1. Fe3Cr2Ti(PO4)6 (P1): r²SCAN+U average Bader volume of Fe 7.6 Å^3, average Bader volume of Cr 10.2 Å^3, average Bader volume of Ti 6.7 Å^3, average Bader volume of P 2.8 Å^3, average Bader volume of O 15.0 Å^3